Computed values

When BeHF (space group C2/m) is calculated with r²SCAN+rVV10, the cell volume (Z = 8) is 241.7 Å³. We ran DFT-PBE on NaCu3O4 (space group Pm-3n) and found that its unit cell volume (Z = 2) is 164.8 Å³. When LiBa2PtO6 (space group I4/mmm) is calculated with PET-OMAD-S (machine-learned potential), the unit cell volume is 259.2 Å³ and the number of atoms in the cell is 20. We ran r²SCAN+rVV10 on Rb2In4O7 (space group P-31m) and found that its unit cell volume (Z = 1) is 201.0 Å³. We ran DFT-r2SCAN on chalcopyrite InGaP2 (space group I-42d) and found that its volume of the conventional unit cell (16 atoms) is 365.3 Å³. We ran DFT-r2SCAN on K2BeO2 (space group I4/mmm) and found that its volume of the conventional unit cell (Z = 2) is 181.1 Å³. We ran TM on ZnTe (space group F-43m) and found that its unit cell volume is 223.4 Å³, its number of atoms in the cell is 8 and its volume per atom is 27.93 Å³. When zinc-blende magnesium telluride is calculated with HSE06+D3, the volume of the conventional unit cell (8 atoms) is 256.7 Å³. When V2Rh3 (space group Immm) is calculated with DFT-PBEsol, the unit cell volume (10 atoms) is 133.1 Å³. We ran DFT-PBEsol on MoCuNi2 (space group Pmm2) and found that its unit-cell volume (4 atoms) is 47.45 Å³. We ran DFT-PBEsol on TiPdNiSn (space group F-43m) and found that its unit cell volume is 241.5 Å³, its number of atoms in the cell is 16 and its volume per atom is 15.10 Å³. We ran DFT-HSE06 on TaNbSbO7F (space group Amm2) and found that its unit cell volume is 261.9 Å³ and its number of formula units Z is 2.